Calculated properties

AgCuAl₂Se₄ [I-4]; PBEsol; volume of the unit cell 362.7 Å³; number of formula units Z 2
ZrSiO₄ [Cmmm]; LDA; volume of the unit cell 120.8 Å³; number of formula units Z 2; volume per atom 10.06 Å³